DFT results

Y2Pt12Si7 [P-3]
functional: r2SCAN
convex hull distance ΔE_hull: 10 meV per atom
cohesion energy: 6.15 eV/atom
N(E_F): 0.23 per eV per atom
bare electronic specific heat coefficient γ: 11.3 mJ/(mol K²)
crystal density: 13.57 g cm⁻³
ΔE_f with SOC: -0.922 eV/atom

tetragonal Al2 Au1 Co1 Ir2 Ti2 [P-4m2, #115]
functional: r2SCAN
convex hull distance ΔE_hull: 89 meV per atom
cohesion energy: 5.63 eV/atom
N(E_F): 0.52 per eV per atom
bare electronic specific heat coefficient γ: 9.84 mJ/(mol K²)
crystal density: 11.36 g cm⁻³
ΔE_f with SOC: -0.766 eV/atom

tetragonal Ag1 Ga2 Sc3 [P4/mmm, #123]
functional: r2SCAN
convex hull distance ΔE_hull: 46 meV per atom
cohesion energy: 3.96 eV/atom
N(E_F): 0.70 per eV per atom
bare electronic specific heat coefficient γ: 9.96 mJ/(mol K²)
crystal density: 5.54 g cm⁻³

tetragonal Ba2 Ca1 Pd1 Sr1 [P4/mmm, #123]
functional: r2SCAN
convex hull distance ΔE_hull: 52 meV per atom
cohesion energy: 2.68 eV/atom
N(E_F): 0.78 per eV per atom
bare electronic specific heat coefficient γ: 9.25 mJ/(mol K²)
crystal density: 3.58 g cm⁻³

amorphous Ta84La16 oxide
functional: r2SCAN+rVV10
remark: a learned potential made the glass
phonon contribution to the entropy at 300 K: 2.57 k_B per atom
phonon zero-point energy: 69.2 meV per atom

orthorhombic Ag1 Au5 Ba6 [Immm, #71]
functional: r2SCAN
convex hull distance ΔE_hull: 30 meV per atom
cohesion energy: 3.36 eV/atom
N(E_F): 0.87 per eV per atom
bare electronic specific heat coefficient γ: 24.6 mJ/(mol K²)
crystal density: 8.27 g cm⁻³
ΔE_f with SOC: -0.666 eV/atom

rhombohedral Ni3 Pd1 Sc4 [R-3m, #166]
functional: PBEsol+DMFT
electronic specific heat coefficient C_el/T: 14.592 mJ/(mol K²)

A-site-ordered perovskite calcium copper ruthenate (CaCu3Ru4O12)
functional: r2SCAN
S_vib at 50 K: 14 J/(mol K)
S_vib at 100 K: 74 J/(mol K)
S_vib at 200 K: 230 J/(mol K)
S_vib at 298 K: 368 J/(mol K)
S_vib at 600 K: 670 J/(mol K)
S_vib at 1000 K: 912 J/(mol K)

monoclinic P1 Te5 Y6 [C2/m, #12]
functional: r2SCAN+rVV10
convex hull distance ΔE_hull: 0.0 meV per atom
cohesion energy: 5.18 eV/atom
N(E_F): 0.48 per eV per atom
bare electronic specific heat coefficient γ: 13.7 mJ/(mol K²)
crystal density: 5.93 g cm⁻³
ΔE_f with SOC: -1.659 eV/atom

rhombohedral tin disulfide (SnS2) [R-3m, #166]
functional: r2SCAN+rVV10
C_V,m at 50 K: 15.9 J/(mol K)
C_V,m at 100 K: 37.8 J/(mol K)
C_V,m at 200 K: 60.6 J/(mol K)
C_V,m at 298 K: 67.8 J/(mol K)
C_V,m at 600 K: 72.9 J/(mol K)
C_V,m at 1000 K: 74.1 J/(mol K)
observed: SnS2 (P-3m1): heat capacity = 16.762 cal/(mol K) (298 K)

CuIr2O5 [Pc]
functional: PET-OMat, harmonic, at constant volume, on a structure that the potential relaxed and DFT didn't
lattice specific heat C_v at 298 K (harmonic phonons, ML potential): 148.0 J/(mol K)

rhombohedral F3 Nb2 O3 [R-3m, #166]
functional: a learned potential, harmonic, at constant volume, on a structure that the potential relaxed and DFT didn't
lattice specific heat C_v at 298 K (harmonic phonons, ML potential): 160.0 J/(mol K)

orthorhombic Ga4 Rh1 Sr1 [Pmma, #51]
functional: r2SCAN
convex hull distance ΔE_hull: 41 meV per atom
cohesion energy: 3.66 eV/atom
N(E_F): 0.26 per eV per atom
bare electronic specific heat coefficient γ: 3.66 mJ/(mol K²)
crystal density: 6.71 g cm⁻³

tetragonal Ga1 Nb1 Pd6 [P4/mmm, #123]
functional: r2SCAN
convex hull distance ΔE_hull: 0.0 meV per atom
cohesion energy: 4.72 eV/atom
N(E_F): 0.20 per eV per atom
bare electronic specific heat coefficient γ: 3.68 mJ/(mol K²)
crystal density: 11.11 g cm⁻³

SrRuP [P4/nmm], -2.4% biaxial strain in the (001) plane
functional: PBEsol+DMFT
electronic specific heat coefficient C_el/T: 4.068 mJ/(mol K²)

Hf4Pd [I4/mmm]
functional: PBEsol+DMFT
electronic specific heat coefficient C_el/T: 11.280 mJ/(mol K²)